Computed values

r²SCAN run on V3BC2 (space group No. 5) finished: volume of the unit cell (144 atoms) = 1344 Å³
r²SCAN run on Ni2ScLuP2 (space group No. 164) finished: volume of the unit cell (6 atoms) = 91.68 Å³
SevenNet-0 (machine-learned potential) run on Cu3TeO3F3 (space group No. 146) finished: volume of the unit cell (hexagonal axes, 30 atoms) = 378.0 Å³, volume per atom = 12.60 Å³
r²SCAN run on Y2CSe (space group No. 166) finished: volume of the unit cell (hexagonal axes, 12 atoms) = 242.5 Å³
rev-vdW-DF2 run on PdNO2F6 (space group Cmmm) finished: volume of the unit cell = 252.3 Å³, number of atoms in the cell = 20
r²SCAN run on MgKCl3 (space group No. 221) finished: volume of the unit cell (Z = 1) = 123.0 Å³
SevenNet-0 (machine-learned potential) run on BiInScO2 (space group No. 107) finished: volume of the unit cell = 193.5 Å³, number of atoms in the cell = 10
r²SCAN run on WLaGe3 (space group No. 194) finished: volume of the unit cell = 198.2 Å³, number of formula units Z = 2
r²SCAN+rVV10 run on AlFeBaSe4 (space group No. 1) finished: volume of the unit cell (14 atoms) = 393.8 Å³
r²SCAN run on MnCoSi2N4 (space group No. 82) finished: volume of the unit cell (16 atoms) = 164.5 Å³
r²SCAN+rVV10 run on Sn2Ba4O (space group No. 11) finished: volume of the unit cell (14 atoms) = 536.9 Å³
LDA run on MnIr (space group No. 123) finished: volume of the unit cell (Z = 1) = 24.48 Å³, volume per atom = 12.24 Å³
GGA-PBEsol run on TlAsGe2N4 (space group No. 82) finished: volume of the unit cell (Z = 2) = 221.4 Å³, volume per atom = 13.84 Å³
PBE+U run on GdRbSiS4 (space group No. 4) finished: volume of the unit cell (14 atoms) = 377.6 Å³
r²SCAN run on Be20Co2Mo (space group No. 227) finished: volume of the unit cell = 1604 Å³, number of formula units Z = 8
HSE run on BiInY6C2 (space group No. 225) finished: volume of the unit cell = 941.4 Å³, number of formula units Z = 4